Calculated properties

Q: What does r2SCAN+U+rVV10 give for YFeF6 (C2/m)?
A: The energy separation to the next valence band of the same spin is 0.15 eV.

Task: estimate the r2SCAN+U+rVV10 result for saltonseaite (K₃NaMnCl₆) (R-3c, #167).
Answer: energy separation to the next valence band of the same spin 0.00 eV

Q: What does r2SCAN+rVV10 give for Pu₂SeS₂ (Immm, #71)?
A: The energy separation to the next valence band of the same spin is 0.00 eV.

Q: What does r2SCAN+U give for MnV₃O₉ (C2/c, #15)?
A: The energy separation to the next valence band of the same spin is 0.27 eV.